Simulation summary

SevenNet-0 (machine-learned potential) run on TiTaV2Ge2 (P4mm, no. 99) finished: volume of the conventional unit cell = 91.80 Å³, number of formula units Z = 1
r²SCAN-L run on HfPdCuSi2 (I-4m2, no. 119) finished: volume of the unit cell (10 atoms) = 149.1 Å³
PET-OMat-S+D3(BJ) (machine-learned potential) run on ordered MgS0.2Te0.8 (Imm2, no. 44) finished: conventional cell volume (20 atoms) = 609.2 Å³
PBEsol run on Ni3Al2Si (P4/mmm, no. 123) finished: volume of the conventional unit cell (Z = 1) = 68.55 Å³